First-principles data

Formula & Symmetry & System & Theory & μ$_e$ in the photodiode [cm² V⁻¹ s⁻¹] & Mobility μ$_p$ of holes in the photodiode material [cm² V⁻¹ s⁻¹] \\
\hline
orthorhombic Bi$_2$SiO$_5$ & Cmc2$_1$ & - & AMSET (on r²SCAN's bands) & 14.0 & 4.1 \\
gallium aluminum selenide (GaAlSe$_3$) & Cm & wavelength: 470, thickness: 400, diameter: 20, bias: 0.8, gap: HSE06, bands: semilocal & AMSET (on r²SCAN's bands) & 156.8 & 20.9 \\